Calculated properties

r2SCAN+rVV10 shifted to the HSE06 gap run on Y2SiCl2 in R-3m finished: refractive index at 589 nm (across c) = 1.30, refractive index at 589 nm (along c) = 3.13
HSE06 run on wurtzite gallium mononitride in P63mc, Zn_Ga-Ca_Ga pair (remark: the host may rearrange around Ca_Ga–Zn_Ga(+1)) finished: metastable transition level above valence band (+1/0) = 0.49 eV, metastable transition level below conduction band (+1/0) = 2.71 eV